Calculated properties

formula  space group  functional  compliances at 0 K (S11 + S12) [1/TPa]  compliances at 0 K (S13) [1/TPa]  compliances at 0 K (S33) [1/TPa]
Mg2SnSiN4  I-42m  DFT-r2SCAN  3.80  -1.81  5.91
ZrWO4  I41/amd  r2SCAN+U  1.59  -0.36  1.94